First-principles data

Within r2SCAN with HSE06's opening, amorphous SiO2/largely crystalline HfO2 with an oxide layer of Ga, at 10.9×10¹⁴ cations/cm² (remark: a learned potential made the glass; this method failed its lab check) is found to have a calculated slab energy gap (Ec − Ev) of 4.572 eV. amorphous SiO2/largely crystalline HfO2 with a layer of Mg-Th oxide containing 50% Mg and 50% Th was studied in r2SCAN with HSE06's opening (remark: a learned potential made the glass), where its calculated slab energy gap (Ec − Ev) equals 5.054 eV.